r2SCAN predicts that La2Ni4InSi3 in P-4m2 has a density of 6.919 g/cm³, a mean distance to the nearest neighbour of 2.546 Å, a lattice constant a of 4.167 Å, a lattice constant c of 9.837 Å and a mean distance from the In site to its 4 nearest neighbours of 2.530 Å.

PBEsol predicts that Ba2HfBiO6 in C2/m has a density of 8.133 g/cm³, a mean distance to the nearest neighbour of 2.217 Å, a lattice constant a of 10.42 Å, a lattice constant b of 6.017 Å, a lattice constant c of 6.060 Å and a β of the conventional cell of 125.4 °.

r2SCAN gives Mg2Sc3AlO8 in R-3m a density of 3.534 g/cm³, a mean distance to the nearest neighbour of 1.988 Å, a lattice constant a of 6.126 Å, a lattice constant c of 14.68 Å and a mean distance from the Mg site to its 4 nearest neighbours of 2.013 Å.

r2SCAN predicts that TlSmW2O8 in C2/c has a density of 8.58 g/cm³ and an energy above competing phases of -36 meV/atom.

r2SCAN predicts that Mn2CoPo3 in Cmc21 has a density of 7.76 g/cm³, an energy above competing phases of 195 meV/atom, a cohesive energy of 2.97 eV/atom and a states at Fermi level of 0.23 per eV per atom.

r2SCAN predicts that In2AlGaS4 in I-42m has a density of 4.123 g/cm³, a mean distance to the nearest neighbour of 2.430 Å, a lattice constant a of 7.900 Å, a lattice constant c of 5.868 Å and a mean distance from the S site to its 2 nearest neighbours of 2.270 Å.

r2SCAN predicts that Mn6Ge2B in P-62m has a density of 7.01 g/cm³.

r2SCAN predicts that Co3Al5O12 in R3 has a density of 4.92 g/cm³, an energy above competing phases of 19 meV/atom and a cohesive energy of 5.86 eV/atom.